First-principles data

r2SCAN with HSE06 band edges predicts that the ZrO2/crystalline NbScN2 interface, interfacial oxygen 7 nm⁻² (remark: a learned potential made the glass; doubtful) has a Schottky barrier height for holes of 3.248 eV.

r2SCAN with HSE06 band edges gives Zn on Ba's site in BaZnP2O7 (P-1) (in the growth that favours it most) a ΔE_f(q = +2) with the Fermi energy at the VBM of 0.61 eV, a ΔE_f(q = +1) with the Fermi energy at the VBM of 0.46 eV, a ΔE_f(q = 0) with the Fermi energy at the VBM of 1.65 eV, a ΔE_f(q = -1) with the Fermi energy at the VBM of 6.35 eV and a ΔE_f(q = -2) with the Fermi energy at the VBM of 11.67 eV.

r²SCAN predicts that SrCu3Si2 (C2/m) has a ρλ along the worst axis of 26.0 ×10⁻¹⁶ Ω m².

r2SCAN+rVV10 predicts that (H3O)2HfF6 (P-3m1) has an ab-plane effective electron mass of 0.63 m₀ and an electron m* (∥ c) of 0.66 m₀.